Computed values

Q: What does r²SCAN with HSE06 band edges give for an oxygen interstitial (O_i) in BaAl2(P2O7)2 [No. 2]?
A: The zero-phonon line energy E_ZPL for capture of an electron by the defect with charge -1 is 3.64 eV, the lattice relaxation energy for electron capture by the -1 charge state is 1.68 eV, the average phonon energy ⟨ħω⟩ for electron trapping at a defect of charge -1 is 81 meV, the classical activation energy for non-radiative electron capture by a centre of charge -1 is 0.57 eV, the luminescence band maximum for radiative capture of an electron by the defect with charge -1 is 1.96 eV and the luminescence band width at room temperature for capture of an electron by the defect with charge -1 is 0.91 eV.

Task: estimate the r²SCAN with HSE06 band edges result for a sodium-site vacancy (V_Na) in NaPr(SeO4)2 [No. 2] (remark: further charges may be stable).
Answer: zero-phonon line energy E_ZPL for capture of an electron by the defect with charge 0 4.30 eV, lattice relaxation energy for electron capture by the 0 charge state 1.38 eV, average phonon energy ⟨ħω⟩ for electron trapping at a defect of charge 0 59 meV, HR factor S, lower limit (e⁻ capture, charge state 0) 23.3, classical activation energy for non-radiative electron capture by a centre of charge 0 1.55 eV and luminescence band maximum for radiative capture of an electron by the defect with charge 0 2.92 eV

Q: What does r²SCAN+rVV10 with HSE06 band edges give for a potassium-site vacancy (V_K) in CsKZrS3 [No. 15] (remark: further charges may be stable)?
A: The zero-phonon line energy E_ZPL for capture of an electron by the defect with charge 0 is 2.20 eV, the lattice relaxation energy for electron capture by the 0 charge state is 0.90 eV, the average phonon energy ⟨ħω⟩ for electron trapping at a defect of charge 0 is 27 meV, the HR factor S, lower limit (e⁻ capture, charge state 0) is 32.9, the classical activation energy for non-radiative electron capture by a centre of charge 0 is 0.46 eV and the luminescence band maximum for radiative capture of an electron by the defect with charge 0 is 1.29 eV.

Task: estimate the r²SCAN with HSE06 band edges result for an aluminum interstitial (Al_i) in wurtzite aluminum nitride.
Answer: ZPL (h⁺ capture at q = +2) 3.74 eV, Franck-Condon shift dFC for capture of a hole by a center of charge +2 1.80 eV, mean phonon energy ħω for hole capture at q = +2 64 meV, lower bound to the Huang-Rhys S factor for hole capture at a centre in charge state +2 28.2, classical hole capture barrier from the configuration coordinate diagram (initial charge +2) 0.52 eV and photoluminescence peak energy for radiative recombination of a valence-band hole with the defect in charge state +2 1.93 eV

Task: estimate the r²SCAN with HSE06 band edges result for a phosphorus-on-zirconium substitution (P_Zr) in ZrO2 (zirconia) [No. 29] (remark: further charges may be stable).
Answer: ZPL (h⁺ capture at q = -1) 2.97 eV, Franck-Condon shift dFC for capture of a hole by a center of charge -1 1.24 eV, mean phonon energy ħω for hole capture at q = -1 72 meV, lower bound to the Huang-Rhys S factor for hole capture at a centre in charge state -1 17.2, classical hole capture barrier from the configuration coordinate diagram (initial charge -1) 0.61 eV and photoluminescence peak energy for radiative recombination of a valence-band hole with the defect in charge state -1 1.73 eV

Task: estimate the r²SCAN with HSE06 band edges result for a potassium-on-barium substitution (K_Ba) in 1:2 ordered perovskite barium magnesium tantalate (site 2d at 1/3 2/3 0.34) (remark: further charges may be stable).
Answer: zero-phonon line energy E_ZPL for capture of an electron by the defect with charge 0 4.16 eV, lattice relaxation energy for electron capture by the 0 charge state 1.22 eV, average phonon energy ⟨ħω⟩ for electron trapping at a defect of charge 0 52 meV, HR factor S, lower limit (e⁻ capture, charge state 0) 23.3, classical activation energy for non-radiative electron capture by a centre of charge 0 1.78 eV and luminescence band maximum for radiative capture of an electron by the defect with charge 0 2.94 eV

Task: estimate the r²SCAN with HSE06 band edges result for a silicon-on-gallium substitution (Si_Ga) in BaGaF5 [No. 19] (remark: further charges may be stable).
Answer: ZPL (h⁺ capture at q = 0) 6.50 eV, Franck-Condon shift dFC for capture of a hole by a center of charge 0 2.69 eV, mean phonon energy ħω for hole capture at q = 0 45 meV, lower bound to the Huang-Rhys S factor for hole capture at a centre in charge state 0 59.8, classical hole capture barrier from the configuration coordinate diagram (initial charge 0) 1.34 eV and photoluminescence peak energy for radiative recombination of a valence-band hole with the defect in charge state 0 3.80 eV

Task: estimate the r²SCAN with HSE06 band edges result for a chromium-on-indium substitution (Cr_In) in Bi2In4S9 [No. 165] (site 4d at 1/3 2/3 0.02) (remark: further charges may be stable).
Answer: ZPL (h⁺ capture at q = -1) 1.77 eV, Franck-Condon shift dFC for capture of a hole by a center of charge -1 0.32 eV, mean phonon energy ħω for hole capture at q = -1 30 meV, lower bound to the Huang-Rhys S factor for hole capture at a centre in charge state -1 10.6, classical hole capture barrier from the configuration coordinate diagram (initial charge -1) 1.61 eV and photoluminescence peak energy for radiative recombination of a valence-band hole with the defect in charge state -1 1.44 eV

Task: estimate the r²SCAN with HSE06 band edges result for H on O's site in B-Ta2O5 [C2/c] (site 8f at 0.11 0.45 0.97) (remark: further charges may be stable).
Answer: ZPL (h⁺ capture at q = 0) 4.15 eV, Franck-Condon shift dFC for capture of a hole by a center of charge 0 0.69 eV, mean phonon energy ħω for hole capture at q = 0 82 meV, lower bound to the Huang-Rhys S factor for hole capture at a centre in charge state 0 8.4, classical hole capture barrier from the configuration coordinate diagram (initial charge 0) 4.35 eV and photoluminescence peak energy for radiative recombination of a valence-band hole with the defect in charge state 0 3.46 eV

Task: estimate the r²SCAN with HSE06 band edges result for Ti on Al's site in RbAlSiO4 [Pna21].
Answer: ZPL (h⁺ capture at q = 0) 4.52 eV, Franck-Condon shift dFC for capture of a hole by a center of charge 0 1.61 eV, mean phonon energy ħω for hole capture at q = 0 81 meV, classical hole capture barrier from the configuration coordinate diagram (initial charge 0) 1.31 eV, photoluminescence peak energy for radiative recombination of a valence-band hole with the defect in charge state 0 2.91 eV and 300 K emission peak width (FWHM) for capture of a VBM hole by the 0 charge state 0.89 eV

Q: What does r²SCAN with HSE06 band edges give for N on O's site in GeAs2O4 [P21/c] (site 4e at 0.17 0.23 0.81)?
A: The zero-phonon line energy E_ZPL for capture of an electron by the defect with charge 0 is 2.50 eV, the lattice relaxation energy for electron capture by the 0 charge state is 0.98 eV, the average phonon energy ⟨ħω⟩ for electron trapping at a defect of charge 0 is 62 meV, the HR factor S, lower limit (e⁻ capture, charge state 0) is 15.8, the classical activation energy for non-radiative electron capture by a centre of charge 0 is 0.60 eV and the luminescence band maximum for radiative capture of an electron by the defect with charge 0 is 1.53 eV.

Task: estimate the r²SCAN with HSE06 band edges result for a titanium-site vacancy (V_Ti) in In2TiO5 (indium titanate) [No. 62].
Answer: ZPL (h⁺ capture at q = 0) 1.86 eV and classical hole capture barrier from the configuration coordinate diagram (initial charge 0) 0.12 eV

Task: estimate the r²SCAN with HSE06 band edges result for interstitial Te in γ-TeO2 [P212121].
Answer: zero-phonon line energy E_ZPL for capture of an electron by the defect with charge +1 2.16 eV, lattice relaxation energy for electron capture by the +1 charge state 1.01 eV, average phonon energy ⟨ħω⟩ for electron trapping at a defect of charge +1 39 meV, HR factor S, lower limit (e⁻ capture, charge state +1) 25.5, classical activation energy for non-radiative electron capture by a centre of charge +1 0.33 eV and luminescence band maximum for radiative capture of an electron by the defect with charge +1 1.15 eV

Q: What does r²SCAN with HSE06 band edges give for an antimony-on-tin substitution (Sb_Sn) in Ag2MgSnS4 [No. 111]?
A: The ZPL (h⁺ capture at q = 0) is 0.92 eV, the Franck-Condon shift dFC for capture of a hole by a center of charge 0 is 0.36 eV, the mean phonon energy ħω for hole capture at q = 0 is 32 meV, the lower bound to the Huang-Rhys S factor for hole capture at a centre in charge state 0 is 11.3, the classical hole capture barrier from the configuration coordinate diagram (initial charge 0) is 0.22 eV and the photoluminescence peak energy for radiative recombination of a valence-band hole with the defect in charge state 0 is 0.56 eV.

Task: estimate the r²SCAN with HSE06 band edges result for Cl vacancy in DyMoO4Cl [C2/m] (remark: further charges may be stable).
Answer: ZPL (h⁺ capture at q = 0) 2.51 eV, Franck-Condon shift dFC for capture of a hole by a center of charge 0 1.18 eV, mean phonon energy ħω for hole capture at q = 0 74 meV, lower bound to the Huang-Rhys S factor for hole capture at a centre in charge state 0 15.9, classical hole capture barrier from the configuration coordinate diagram (initial charge 0) 0.37 eV and photoluminescence peak energy for radiative recombination of a valence-band hole with the defect in charge state 0 1.33 eV

Task: estimate the r²SCAN+rVV10 with HSE06 band edges result for interstitial Mg in Mg4Te3S [Pmn21] (remark: further charges may be stable).
Answer: ZPL (h⁺ capture at q = +1) 2.20 eV, Franck-Condon shift dFC for capture of a hole by a center of charge +1 0.62 eV, mean phonon energy ħω for hole capture at q = +1 25 meV, lower bound to the Huang-Rhys S factor for hole capture at a centre in charge state +1 25.3, classical hole capture barrier from the configuration coordinate diagram (initial charge +1) 1.01 eV and photoluminescence peak energy for radiative recombination of a valence-band hole with the defect in charge state +1 1.58 eV

Q: What does r²SCAN with HSE06 band edges give for a sulfur-on-fluorine substitution (S_F) in topaz-type Al2GeO4F2 (remark: further charges may be stable)?
A: The ZPL (h⁺ capture at q = -1) is 3.92 eV, the Franck-Condon shift dFC for capture of a hole by a center of charge -1 is 1.02 eV, the mean phonon energy ħω for hole capture at q = -1 is 70 meV, the lower bound to the Huang-Rhys S factor for hole capture at a centre in charge state -1 is 14.5, the classical hole capture barrier from the configuration coordinate diagram (initial charge -1) is 2.06 eV and the photoluminescence peak energy for radiative recombination of a valence-band hole with the defect in charge state -1 is 2.90 eV.

Q: What does r²SCAN+rVV10 with HSE06 band edges give for a chromium-on-indium substitution (Cr_In) in InAlSb2 [No. 115]?
A: The zero-phonon line energy E_ZPL for capture of an electron by the defect with charge 0 is 0.73 eV, the lattice relaxation energy for electron capture by the 0 charge state is 0.10 eV, the luminescence band maximum for radiative capture of an electron by the defect with charge 0 is 0.63 eV and the luminescence band width at room temperature for capture of an electron by the defect with charge 0 is 0.17 eV.

Q: What does r²SCAN with HSE06 band edges give for antisite calcium on the zirconium sublattice (Ca_Zr) in baghdadite (Ca3ZrSi2O9)?
A: The zero-phonon line energy E_ZPL for capture of an electron by the defect with charge -1 is 4.40 eV.

Q: What does r²SCAN with HSE06 band edges give for a nitrogen-on-oxygen substitution (N_O) in orthorhombic calcium stannate (site 8d at 0.2 0.55 0.7)?
A: The ZPL (h⁺ capture at q = -1) is 2.62 eV, the Franck-Condon shift dFC for capture of a hole by a center of charge -1 is 1.01 eV, the mean phonon energy ħω for hole capture at q = -1 is 51 meV, the lower bound to the Huang-Rhys S factor for hole capture at a centre in charge state -1 is 19.7, the classical hole capture barrier from the configuration coordinate diagram (initial charge -1) is 0.64 eV and the photoluminescence peak energy for radiative recombination of a valence-band hole with the defect in charge state -1 is 1.61 eV.

Task: estimate the r²SCAN+rVV10 with HSE06 band edges result for an antimony-site vacancy (V_Sb) in Al4Sb3As [No. 215] (remark: further charges may be stable).
Answer: zero-phonon line energy E_ZPL for capture of an electron by the defect with charge +1 0.81 eV, lattice relaxation energy for electron capture by the +1 charge state 0.41 eV, average phonon energy ⟨ħω⟩ for electron trapping at a defect of charge +1 16 meV, HR factor S, lower limit (e⁻ capture, charge state +1) 25.9, classical activation energy for non-radiative electron capture by a centre of charge +1 0.09 eV and luminescence band maximum for radiative capture of an electron by the defect with charge +1 0.39 eV

Task: estimate the r²SCAN with HSE06 band edges result for F on Se's site in Cu2SiSeS2 [Imm2].
Answer: ZPL (h⁺ capture at q = 0) 0.89 eV, Franck-Condon shift dFC for capture of a hole by a center of charge 0 0.17 eV, mean phonon energy ħω for hole capture at q = 0 29 meV, lower bound to the Huang-Rhys S factor for hole capture at a centre in charge state 0 5.9, classical hole capture barrier from the configuration coordinate diagram (initial charge 0) 0.77 eV and photoluminescence peak energy for radiative recombination of a valence-band hole with the defect in charge state 0 0.72 eV

Task: estimate the r²SCAN with HSE06 band edges result for Al on Zr's site in Pb2ZrTiO6 [P4mm].
Answer: zero-phonon line energy E_ZPL for capture of an electron by the defect with charge 0 3.16 eV, lattice relaxation energy for electron capture by the 0 charge state 0.98 eV, average phonon energy ⟨ħω⟩ for electron trapping at a defect of charge 0 41 meV, HR factor S, lower limit (e⁻ capture, charge state 0) 23.8, classical activation energy for non-radiative electron capture by a centre of charge 0 1.21 eV and luminescence band maximum for radiative capture of an electron by the defect with charge 0 2.18 eV

Task: estimate the r²SCAN with HSE06 band edges result for Fe on Cu's site in CuGaOS [P21/c].
Answer: ZPL (h⁺ capture at q = 0) 1.06 eV, Franck-Condon shift dFC for capture of a hole by a center of charge 0 0.19 eV, mean phonon energy ħω for hole capture at q = 0 37 meV, lower bound to the Huang-Rhys S factor for hole capture at a centre in charge state 0 5.2 and photoluminescence peak energy for radiative recombination of a valence-band hole with the defect in charge state 0 0.87 eV

Task: estimate the r²SCAN with HSE06 band edges result for an aluminum-on-magnesium substitution (Al_Mg) in Bi6MgO8(SO4)2 [No. 5].
Answer: ZPL (h⁺ capture at q = 0) 3.79 eV, Franck-Condon shift dFC for capture of a hole by a center of charge 0 1.42 eV, mean phonon energy ħω for hole capture at q = 0 42 meV, classical hole capture barrier from the configuration coordinate diagram (initial charge 0) 0.99 eV, photoluminescence peak energy for radiative recombination of a valence-band hole with the defect in charge state 0 2.37 eV and 300 K emission peak width (FWHM) for capture of a VBM hole by the 0 charge state 0.70 eV

Q: What does r²SCAN with HSE06 band edges give for a nitrogen-on-oxygen substitution (N_O) in β-potassium carbonate (site 8f at 0.17 0.4 0.69)?
A: The ZPL (h⁺ capture at q = -1) is 3.41 eV, the Franck-Condon shift dFC for capture of a hole by a center of charge -1 is 1.25 eV, the mean phonon energy ħω for hole capture at q = -1 is 92 meV, the lower bound to the Huang-Rhys S factor for hole capture at a centre in charge state -1 is 13.5 and the photoluminescence peak energy for radiative recombination of a valence-band hole with the defect in charge state -1 is 2.16 eV.

Task: estimate the r²SCAN with HSE06 band edges result for interstitial Be in MgBeO2 [Pna21] (remark: further charges may be stable).
Answer: ZPL (h⁺ capture at q = +1) 5.41 eV, Franck-Condon shift dFC for capture of a hole by a center of charge +1 2.26 eV, mean phonon energy ħω for hole capture at q = +1 79 meV, lower bound to the Huang-Rhys S factor for hole capture at a centre in charge state +1 28.6, classical hole capture barrier from the configuration coordinate diagram (initial charge +1) 1.10 eV and photoluminescence peak energy for radiative recombination of a valence-band hole with the defect in charge state +1 3.16 eV

Q: What does r²SCAN with HSE06 band edges give for a silver-site vacancy (V_Ag) in NaAgZnF4 [No. 74] (remark: further charges may be stable)?
A: The zero-phonon line energy E_ZPL for capture of an electron by the defect with charge 0 is 1.99 eV, the lattice relaxation energy for electron capture by the 0 charge state is 1.29 eV, the average phonon energy ⟨ħω⟩ for electron trapping at a defect of charge 0 is 50 meV, the HR factor S, lower limit (e⁻ capture, charge state 0) is 25.6, the classical activation energy for non-radiative electron capture by a centre of charge 0 is 0.10 eV and the luminescence band maximum for radiative capture of an electron by the defect with charge 0 is 0.70 eV.

Q: What does r²SCAN with HSE06 band edges give for a nitrogen-site vacancy (V_N) in Sr2PO3N [No. 62]?
A: The ZPL (h⁺ capture at q = 0) is 4.10 eV, the Franck-Condon shift dFC for capture of a hole by a center of charge 0 is 1.28 eV, the mean phonon energy ħω for hole capture at q = 0 is 51 meV, the lower bound to the Huang-Rhys S factor for hole capture at a centre in charge state 0 is 25.2, the classical hole capture barrier from the configuration coordinate diagram (initial charge 0) is 1.54 eV and the photoluminescence peak energy for radiative recombination of a valence-band hole with the defect in charge state 0 is 2.81 eV.

Task: estimate the r²SCAN+rVV10 with HSE06 band edges result for N on S's site in LaPS4 [I41/acd] (site 32g at 0.07 0.0 0.84).
Answer: zero-phonon line energy E_ZPL for capture of an electron by the defect with charge 0 2.63 eV, lattice relaxation energy for electron capture by the 0 charge state 0.70 eV, average phonon energy ⟨ħω⟩ for electron trapping at a defect of charge 0 43 meV, HR factor S, lower limit (e⁻ capture, charge state 0) 16.5, classical activation energy for non-radiative electron capture by a centre of charge 0 1.32 eV and luminescence band maximum for radiative capture of an electron by the defect with charge 0 1.93 eV

Q: What does r²SCAN+rVV10 with HSE06 band edges give for a tellurium-site vacancy (V_Te) in Ga2TeS2 [No. 9] (remark: further charges may be stable)?
A: The ZPL (h⁺ capture at q = -2) is 1.55 eV, the Franck-Condon shift dFC for capture of a hole by a center of charge -2 is 0.33 eV, the mean phonon energy ħω for hole capture at q = -2 is 27 meV, the lower bound to the Huang-Rhys S factor for hole capture at a centre in charge state -2 is 12.2, the classical hole capture barrier from the configuration coordinate diagram (initial charge -2) is 1.14 eV and the photoluminescence peak energy for radiative recombination of a valence-band hole with the defect in charge state -2 is 1.22 eV.

Q: What does r²SCAN with HSE06 band edges give for an oxygen-site vacancy (V_O) in BaTa2O6 (barium metatantalate) [No. 162]?
A: The ZPL (h⁺ capture at q = +1) is 3.67 eV, the Franck-Condon shift dFC for capture of a hole by a center of charge +1 is 1.72 eV, the mean phonon energy ħω for hole capture at q = +1 is 45 meV, the lower bound to the Huang-Rhys S factor for hole capture at a centre in charge state +1 is 37.8, the classical hole capture barrier from the configuration coordinate diagram (initial charge +1) is 0.56 eV and the photoluminescence peak energy for radiative recombination of a valence-band hole with the defect in charge state +1 is 1.96 eV.